DFT results

r2SCAN gives MgFeRh₂ in #123 a unit cell volume (Z = 1) of 55.52 Å³.
r2SCAN predicts that BaMg4Cu in Pmma has a volume of the unit cell (12 atoms) of 316.6 Å³.
PET-OMat-S (machine-learned potential) predicts that antiperovskite Ti₃TlN has a conventional cell volume (Z = 1) of 74.85 Å³.
PBE predicts that ordered Hf₀.₅Zr₀.₅SnS₄ in #12 has a unit-cell volume (24 atoms) of 581.9 Å³.
r2SCAN predicts that YV₅Co₃ in #47 has a cell volume (Z = 8) of 1021 Å³.
PBE predicts that Li3PSeS3 in Aem2 has a unit cell volume of 661.9 Å³, a number of atoms in the cell of 32 and a volume per atom of 20.69 Å³.
MACE-MPA-0 (machine-learned potential) gives Co3AgCu3 in Cm a cell volume V (Z = 2) of 174.8 Å³.
MACE-MPA-0 (machine-learned potential) gives Nb₂CGa MAX phase a volume of the unit cell of 118.2 Å³, a number of formula units Z of 2 and a volume per atom of 14.77 Å³.
PBEsol predicts that CdHgTe2 in R3m has a cell volume V (hexagonal axes) of 410.2 Å³, a number of formula units Z of 3 and a volume per atom of 34.19 Å³.
SevenNet-l3i5 (machine-learned potential) predicts that KAs4O6Cl in P6/mmm has a unit-cell volume of 224.2 Å³ and a number of formula units Z of 1.
PBE gives HfZrC₂ in #187 a volume of the conventional unit cell of 51.17 Å³ and a number of formula units Z of 1.
PBE predicts that ScV₂Si₂ in #139 has a cell volume (Z = 2) of 154.9 Å³.
r2SCAN predicts that Zr₄IrCu in #65 has a unit-cell volume (Z = 2) of 231.8 Å³.
HSE12s predicts that pyrite-type silicon diphosphide in #205 has a unit cell volume (12 atoms) of 183.6 Å³.
r2SCAN gives Ba₂TiSiP₄ in #115 a cell volume (Z = 1) of 193.9 Å³.
r2SCAN gives Y4NiIn in F-43m a volume of the unit cell (Z = 16) of 2518 Å³.
PBE gives Pb₃Si₃N₈ in #174 a volume of the conventional unit cell (Z = 1) of 198.6 Å³.
SevenNet-0 (machine-learned potential) gives K₂MgH₄ in #139 a unit cell volume (Z = 2) of 223.4 Å³.
BLYP predicts that ordered PbGe₀.₂₅Sn₀.₇₅ in #215 has a unit cell volume of 336.6 Å³ and a number of atoms in the cell of 8.
r2SCAN predicts that KRh₂As₂ in #139 has a cell volume V (Z = 2) of 214.5 Å³ and a volume per atom of 21.45 Å³.
PBEsol predicts that Y₂PdGe in #38 has a conventional cell volume (8 atoms) of 176.9 Å³.
HSE06 predicts that Hf₂AlGe₂ in #12 has a cell volume (10 atoms) of 177.7 Å³.
r2SCAN+U gives La₂MgNiO₅ in #11 a cell volume (72 atoms) of 969.1 Å³ and a volume per atom of 13.46 Å³.
r2SCAN predicts that NbNiAl₂ in #123 has a unit cell volume of 56.60 Å³ and a number of formula units Z of 1.